First-principles data

r²SCAN+rVV10 run on SrMn2As2 (space group P-3m1) (remark: in its own antiferromagnetic order) finished: total spin moment = 0.00 μB/formula unit
PBE+U run on KCr4Ni3O12 (space group Im-3) (remark: another spin order may be lower) finished: net moment = 13.0 μB/formula unit
DFT (r2SCAN) run on Hf2TiCrN4 (space group I-4m2) (remark: another spin order may be lower) finished: magnetic moment = 2.87 μB per formula unit
DFT (PBEsol) run on cobalt(II) sulfide (space group F-43m) finished: net magnetic moment = 0.00 μB/formula unit